First-principles data

hexagonal MoI₃ [P6₃/mcm] was studied in r2SCAN+U+rVV10, where its calculated smallest direct band-gap energy Eg,dir equals 2.25 eV.